When La₅YCu₆ in Immm, #71 is calculated with r²SCAN, the formation energy relative to the convex hull is 50 meV/atom, the atomisation energy per atom is 4.05 eV per atom, the DOS at the Fermi level is 0.70 per eV per atom, the band-structure Sommerfeld coefficient γ_band is 19.8 mJ/(mol K²) and the mass per unit volume is 6.82 g/cc.
We ran PBEsol+DMFT on TaFeGe in P6̄2m, #189 and found that its electronic specific heat coefficient is 13.482 mJ/(mol K²).